DFT results

Formula  Space group  Theory  Linear specific heat coefficient γ [mJ/(mol K²)]
NbMo5Pt2  P-4m2  PBEsol+DMFT  27.832
Ir2Rh  I4/mmm  PBEsol+DMFT  7.428